[r2SCAN+rVV10] monocalcium aluminate (P2₁/m): shear modulus = 102 GPa, Young's modulus = 256 GPa
[r²SCAN] RbSrBO₃ (P6₃/mmc): shear modulus = 20 GPa, Young's modulus = 55 GPa